DFT results

At the HSE06 with spin-orbit coupling level, NbCsI₄Cl₂ (I4̄m2, tetragonal) shows an Eg,dir − Eg (HSE06+SOC) of 0.08 eV and a HSE06 band gap reduction due to spin-orbit coupling of 0.07 eV. At the HSE06 with spin-orbit coupling level, TiHfMg₂O₆ (R3, rhombohedral) shows an Eg,dir − Eg (HSE06+SOC) of 0.03 eV and a HSE06 band gap reduction due to spin-orbit coupling of 0.03 eV.